Calculated properties

PET-OMAD-S (machine-learned potential) predicts that Ti2GaSeS2 [C2] has a unit cell volume (Z = 2) of 193.2 Å³.
r²SCAN+U gives Nd3Ni2Ta3O14 [C2] a conventional cell volume (44 atoms) of 563.6 Å³.
PBE+U predicts that Ag2FeNiO4 [C2/c] has a unit cell volume of 369.0 Å³, a number of formula units Z of 4 and a volume per atom of 11.53 Å³.
PBEsol predicts that Lu2Pt [Pnma] has a unit-cell volume of 269.6 Å³ and a number of atoms in the cell of 12.